Simulation summary

Pt7Ni4 in P-1, biaxially strained by +1% in the (010) plane by MEAM (force field) -> energy relative to the unstrained cell 2.407 meV/atom, mean in-plane stress, positive in tension 2.790 GPa